Within r2SCAN, CaMn2As2 in P-3m1 is found to have a shear modulus of 40 GPa and an elastic modulus of 97 GPa.
Within r²SCAN+U, inverse spinel Fe2NiO4 in Imma is found to have a single-crystal elastic constant C11 of 319 GPa, a single-crystal elastic constant C12 of 128 GPa, a single-crystal elastic constant C13 of 151 GPa, a single-crystal elastic constant C22 of 303 GPa, a single-crystal elastic constant C23 of 164 GPa and a single-crystal elastic constant C33 of 273 GPa.
Within r2SCAN, In9Ag3Sr in C2/m is found to have an unscreened intraband plasma energy of 5.70 eV, a smallest principal value of unscreened ħω_p of 4.85 eV, a lowest volume plasmon energy E_p of 10.75 eV, a negative of the ratio of the real to the imaginary part of the permittivity at 633 nm of 1.1, a total solar absorptance of an opaque surface of 19 % and a T_vis of a 10 nm film of 15 %.
Zn2Ag2F7 in P-1 was studied in r2SCAN, where its NN Zn–F separation equals 1.96 Å and its NN Ag–F separation equals 2.17 Å.
BaKPS4 in Pnma was studied in r²SCAN+rVV10 and r²SCAN, where its electron Fröhlich coupling constant equals 3.23, its e⁻ polaron binding energy equals 75 meV, its electron polaron effective mass equals 1.6 m_e and its mean longitudinal optical phonon energy equals 22 meV.
Within r2SCAN, a random mixed crystal of Mn0.75Sc0.25B2 in P6/mmm is found to have a mixing enthalpy ΔH_mix of 31.9 meV atom⁻¹, a solid-solution interaction parameter W of 0.510 eV per shared site, a theoretical density of 4.82 g/cm^3 and a relative volume deviation from Vegard's law of 1.3 %.
ordered Cs0.5Li0.5GdO2 in Cmcm was studied in r2SCAN, where its cesium electric field gradient (V_zz) equals 9.52 ×10²¹ V/m², its cesium electric field gradient (EFG) asymmetry parameter equals 0.57, its Cs quadrupolar coupling constant C_Q (absolute value) equals 0.790 MHz, its max. NQR freq. (Cs) equals 0.163 MHz, its lithium electric field gradient (V_zz) equals 0.20 ×10²¹ V/m² and its lithium electric field gradient (EFG) asymmetry parameter equals 0.34.
MnKTe2 in I-4m2 was studied in r²SCAN+rVV10, where its size of the spin moment per manganese atom with spin-orbit interaction included equals 4.13 μB and its total m_s (with SOC) equals 4.04 μB per formula unit.
ScCu2LaO2Se2 in P4mm was studied in r2SCAN, where its oxygen electric field gradient (V_zz) equals -2.71 ×10²¹ V/m², its oxygen electric field gradient (EFG) asymmetry parameter equals 0.74, its O quadrupolar coupling constant C_Q (absolute value) equals 1.68 MHz and its max. NQR freq. (O) equals 0.463 MHz.
The (20-1) surface of SrAg2SnSe2S2 in C2 (ending in half a plane of Sr over S, from the bulk band edges) was studied in HSE06, where its surface electron affinity equals 2.87 eV.
Within r2SCAN, Al2CuAgTi2 in P-6m2 is found to have an E_f of -0.23 eV/atom.
RuYbCa2O6 in P21/c was studied in r2SCAN, where its Ru quadrupolar coupling constant C_Q (absolute value) equals 13.7 MHz and its max. NQR freq. (Ru) equals 3.88 MHz.
Within r2SCAN, Al4Rh3Co2 in Pmmm is found to have a calculated energy band gap of 0.00 eV.
Within HSE06, the (110) surface of ZnHo2S4 in Pnma (terminated by 2 S, with ZnS2 beneath, from the bulk band edges) (remark: 4f levels left out) is found to have a surface electron affinity of 3.75 eV.
FeRuSi in Cmcm was studied in PBEsol+DMFT, where its largest local d moment surviving at long times in the paramagnet equals 1.205 μB, its maximum instantaneous local moment of a d shell equals 2.026 μB and its ratio of the quasiparticle effective mass to the band mass equals 2.312.
BiLaO4 in I41/a was studied in r2SCAN, where its min. optical phonon freq. at Γ (imag. as negative) equals 58.47 1/cm, its orientationally averaged electronic relative permittivity ε_r,∞ equals 5.017 and its polarization-averaged long-wavelength refractive index equals 2.240.
La3P2Te in P-3m1 was studied in r²SCAN+rVV10, where its density of states at the Fermi level with spin-orbit coupling equals 0.26 per eV per atom.
Within r2SCAN, Li2KAsS4 in I-42m is found to have an electron DOS mass m_de of 0.63 m_e, a N_c at 300 K of 1.3e+19 cm⁻³, an energy offset of the second conduction band from the first of 2.17 eV, an effective mass (holes) of 2.3 m_e, a density of states effective mass of holes of 3.9 m_e and an effective DOS N_v (T = 300 K) of 2e+20 cm⁻³.
O substituting for N in anosovite-type Ta3N5 (crystallographic site 8f, atomic coordinates (0, 0.05, 0.12)) was studied in HSE06 (remark: further charges may be stable), where its (+/0) thermodynamic transition level above the valence band edge equals 2.24 eV and its (+/0) thermodynamic transition level below the conduction band edge equals 0.00 eV.
Within r²SCAN+rVV10, PbCl4 in C2/c is found to have an electron effective mass at 9° from [101] of 0.85 m_e, an effective mass of electrons along the crystallographic b axis of 1.1 m_e and an electron effective mass along [10−1] of 1.3 m_e.
Within r²SCAN+rVV10, C10H19NO in P21 is found to have a NN H–N separation of 1.02 Å, a NN C–H separation of 1.09 Å and a NN C–O separation of 1.24 Å.
Within r2SCAN, an isolated Se solute atom in Sn6Mn6Sc in P6/mmm (remark: it replaces Sn; with a chemical potential of -0.03 eV for the replaced atom) is found to have a solution energy referenced to the solute's elemental chemical potential of -0.86 eV.
In2Te5 in I4/m was studied in r²SCAN+rVV10 and r²SCAN, where its mean longitudinal optical phonon energy equals 18 meV.
A vacancy on the F sublattice in rhombohedral SmOF was studied in r²SCAN with HSE06 band edges (remark: further charges may be stable; 4f levels left out), where its (+/0) thermodynamic transition level above the valence band edge equals 4.71 eV, its (+/0) thermodynamic transition level below the conduction band edge equals 1.53 eV, its (0/-) thermodynamic transition level above the valence band edge equals 5.45 eV and its (0/-) thermodynamic transition level below the conduction band edge equals 0.79 eV.
Ga2SiS in I-42d (at 300 K) was studied in r2SCAN, where its a-axis lattice thermal conductivity of a single 100 nm grain equals 5.5 W/m-K, its lattice thermal conductivity along the b axis within a single 100 nm grain equals 5.5 W/m-K and its κ_L ∥ c (within one 100 nm grain) equals 5.3 W/m-K.
In2Nd2BaO7 in P42/mnm (at T = 300 K) was studied in r2SCAN, where its cubic anharmonic force as a percentage of the harmonic force at classical thermal displacements equals 16, its percentage contribution of four-phonon processes to the scattering of heat-carrying phonons equals 6 and its percentage of lattice thermal conductivity from wave-like tunnelling equals 21.
Within r2SCAN, NaOsO4 in I41/a is found to have an energy above the convex hull of 0.0 meV atom⁻¹, an E_coh per atom of 4.78 eV/atom, a theoretical density of 5.64 g/cm^3 and a formation energy with SOC of -1.349 eV/atom.
FeNa3K3Cl8 in C2/m was studied in r²SCAN+U+rVV10, where its calculated energy band gap equals 3.24 eV.
Al4Ir2RhTi in R-3m was studied in r2SCAN, where its magnetization M equals 0.00 μ_B/atom.
NiZr3Y3Sb2 in P-62m was studied in PBEsol, where its E_f equals -0.64 eV/atom.
SnPb4S4Se in R-3m was studied in HISS (remark: doubtful), where its conduction-band effective mass equals 0.16 m_e.
Nb3ScCa4N8 in R-3m was studied in r2SCAN (remark: metallic, and in good metals electrons carry most of the heat), where its ratio of bulk modulus to shear modulus equals 1.33, its longitudinal elastic wave velocity (v_l) equals 8.76 km/s, its S-wave velocity V_S equals 5.37 km/s, its average speed of sound equals 5.93 km/s, its Debye temperature T_D equals 765 K and its minimal lattice thermal conductivity (k_min) equals 2.0 W/m-K.